DFT results

Hf3GeO8 (Cmmm, no. 65); MACE-MPA-0+D3(BJ) (machine-learned potential); unit cell volume (24 atoms): 282.8 Å³
Sr2Ge5N8 (P1, no. 1); r2SCAN; unit-cell volume (15 atoms): 217.5 Å³; volume per atom: 14.50 Å³
TlHF2 (P4/mmm); PBE; volume of the unit cell (4 atoms): 75.48 Å³; volume per atom: 18.87 Å³
Mg16ZrSn15O48 (R3); r²SCANh; volume of the unit cell (hexagonal axes, Z = 3): 2688 Å³; volume per atom: 11.20 Å³
bcc barium; r²SCAN+rVV10; unit cell volume: 125.5 Å³; number of atoms in the cell: 2
PdPt2Au2 (C2/m); r2SCAN; cell volume V: 321.4 Å³; number of atoms in the cell: 20; volume per atom: 16.07 Å³
scheelite-type sodium pertechnetate; r2SCAN; cell volume: 326.6 Å³; number of atoms in the cell: 24
monoclinic samarium oxide; vdW-DF3-opt2; volume of the conventional unit cell: 447.0 Å³; number of formula units Z: 6; volume per atom: 14.90 Å³
Ag2InAlO4 (P312); r2SCAN; unit-cell volume (24 atoms): 306.5 Å³
WMo (Cmmm, no. 65); PET-MAD-S 1.6 (machine-learned potential); unit cell volume: 63.44 Å³; number of formula units Z: 2
HfAgSi2 (P4/nmm, no. 129); BLYP; volume of the unit cell (Z = 2): 143.7 Å³
CaSrRu2O6 (Imm2, no. 44); SevenNet-0 (machine-learned potential); cell volume V: 244.4 Å³; number of formula units Z: 2; volume per atom: 12.22 Å³
Cu2ZnBr4 (I-42m, no. 121); PBEsol; unit cell volume: 345.0 Å³; number of formula units Z: 2
TcPd6Au (C2/m, no. 12); PBEsol; volume of the conventional unit cell (16 atoms): 235.2 Å³
CrAg3S4 (Fmm2); SevenNet-0 (machine-learned potential); conventional cell volume: 718.7 Å³; number of atoms in the cell: 32
Hf2Nb3V3S12 (P1); r2SCAN; cell volume V: 409.1 Å³; number of atoms in the cell: 20; volume per atom: 20.46 Å³
Mg4Sc6HfZr (I4/mmm); PBEsol; cell volume V (24 atoms): 546.4 Å³
SnSi11 (P3m1); r2SCAN; volume of the unit cell: 253.9 Å³; number of formula units Z: 1
Ta2Nb2C3Si (R3m, no. 160); PET-OMAD-S (machine-learned potential); conventional cell volume (hexagonal axes, 24 atoms): 298.4 Å³
Ni2CuAl3 (Cmmm, no. 65); PET-OMat-S (machine-learned potential); unit cell volume: 148.4 Å³; number of formula units Z: 2
Ag2GaO3 (C2/m); r2SCAN; unit cell volume: 295.9 Å³; number of formula units Z: 4; volume per atom: 12.33 Å³
WMoO6 (P2_1, no. 4); PET-OMat-S (machine-learned potential); unit cell volume: 226.9 Å³; number of formula units Z: 2; volume per atom: 14.18 Å³
pyrite-type PtSb2 (Pa-3); PBE; conventional cell volume: 281.5 Å³; number of atoms in the cell: 12
La2Rh (P-3m1, no. 164); r2SCAN; cell volume (Z = 1): 102.6 Å³; volume per atom: 34.21 Å³